At the r2SCAN level, Pt₆CuIn in P4/mmm shows a mean ε2 over 800–2500 nm (interband only, no Drude term) of 45.

According to r2SCAN, SrTiTeO6 in P312 has a maximum TSM electromechanical coupling k² of 0.0 %, a largest effective e31 of a substrate-clamped film of 0.05 C/m² and a highest figure of merit for piezoelectric energy harvesting of 0.02 GPa.

According to r2SCAN, Ti2Mn3Sb2 in R3m has a nearest-neighbour bond length d(Mn–Sb) of 2.66 Å and a nearest-neighbour bond length d(Ti–Mn) of 2.68 Å.

At the LDA level, C6H3Br3 in C2/c (remark: doubtful) shows an electron effective mass m* of 1.13 m0.

At the r2SCAN+rVV10 level, PoAt₂Br₆ in C2/c shows a Po 6p orbital occupancy per atom of 2.7, an At 6p orbital occupancy per atom of 4.8, a DOS-weighted average of E − E_VBM over occupied At 6p states of -1.61 eV, a Br 4p orbital occupancy per atom of 5.3 and a DOS-weighted average of E − E_VBM over occupied Br 4p states of -2.74 eV.

According to HSE06+D3, a neutral Te vacancy in Cs8PbSn3Te12 in C2 (Te-rich) has an E_form of 0.6 eV.

At the DD-RSH-CAM with spin-orbit coupling level, InGeO3 in P-31m shows a computed energy band gap of 4.1 eV.

According to AFQMC on cohesion (with the RPA's size correction), ordered Sr₀.₅Ca₀.₅ClF in P4/nmm has a cohesive energy from auxiliary-field quantum Monte Carlo of 4.87 eV/atom and a relative correlation contribution to the cohesive energy of 23 %.

At the r2SCAN level, LaMgAl₃ in I4̄m2 shows a Vzz(La) of 6.43 ×10²¹ V/m², an EFG asymmetry (La) of 0.00, an absolute value of the nuclear quadrupole coupling constant of lanthanum of 32.0 MHz, a max. NQR freq. (La) of 6.86 MHz, a Vzz(Mg) of -1.20 ×10²¹ V/m² and an EFG asymmetry (Mg) of 0.00.

At the r2SCAN+rVV10 shifted to the HSE06 gap level, PuIClF in R3m shows a computed absorption onset energy minus bandgap of 0.06 eV, a threshold energy for direct absorption of 10 per micrometer of 5.48 eV, a direct-transition absorption coefficient α(589 nm) of 0.00 per μm and an ideal solar cell efficiency η (thickness L = 0.5 μm, direct absorption) of 6.4 %.

At the r2SCAN level, Sc₂V₃Si₄ in P2₁/c shows a mean net atomic charge of Sc from Bader analysis of 1.48 e, a mean net atomic charge of V from Bader analysis of 0.80 e and a mean net atomic charge of Si from Bader analysis of -1.34 e.

At the r2SCAN+rVV10 level, Rb3Sn4Br12 in Im-3 shows an ε1 at 633 nm of 5.2 and an ε2 at 633 nm of 0.16.